Calculated properties

SnSi₃CGe₃ [Pmm2, no. 25]
functional: GGA-PBEsol
unit cell volume: 156.8 Å³
number of atoms in the cell: 8

cesium aluminum fluoride (Cs₂AlF₆) [Fm-3m, no. 225]
functional: r²SCAN
unit-cell volume: 720.7 Å³
number of atoms in the cell: 36

MgZnAg₄Si₂S₈ [Amm2, no. 38]
functional: LDA
volume of the conventional unit cell (32 atoms): 639.4 Å³

Ti₂MoCu intermetallic [Fm-3m, no. 225]
functional: EAM (force field)
cell volume V (16 atoms): 255.1 Å³

HgZn₄Se₂Te₃ [R3m, no. 160]
functional: Stillinger-Weber (force field)
unit cell volume (hexagonal axes): 806.6 Å³
number of atoms in the cell: 30

barium niobium fluoride (BaNb₂F₆) [P-31m, no. 162]
functional: HSE
unit cell volume (9 atoms): 135.8 Å³

niobium rhodium boride (NbRh₂B₂) [Imm2, no. 44]
functional: r²SCAN
cell volume V (Z = 2): 113.2 Å³

RhPt₃ intermetallic [P4/mmm, no. 123]
functional: MACE-MPA-0 (machine-learned potential)
conventional cell volume: 61.21 Å³
number of formula units Z: 1

Sm₂NiBi₄ intermetallic [P-4m2, no. 115]
functional: r²SCAN
unit cell volume: 195.3 Å³
number of formula units Z: 1

alpha-ADN ((NH₄)(N₃O₄))
functional: r2SCAN+rVV10
volume of the conventional unit cell (48 atoms): 425.8 Å³

CuIn₃P₂Te₂ [P-4m2, no. 115]
functional: PET-MAD-S 1.6+D3(BJ) (machine-learned potential)
volume of the unit cell (8 atoms): 219.3 Å³

VMn3Co8Si4 [Pm-3m]
functional: r²SCAN
unit cell volume (Z = 1): 176.0 Å³
volume per atom: 11.00 Å³

Co₅CuAl₄ intermetallic [P4/mmm, no. 123]
functional: PET-OMat-S (machine-learned potential)
unit-cell volume (Z = 1): 115.2 Å³

Sb₆O₁₃ [Imm2, no. 44]
functional: r²SCAN
cell volume V (Z = 2): 547.2 Å³

Mo3CP2 [R32]
functional: SCAN
unit-cell volume (hexagonal axes, 18 atoms): 233.9 Å³

In3PAsSb [Cm]
functional: SOGGA
volume of the unit cell (Z = 4): 695.4 Å³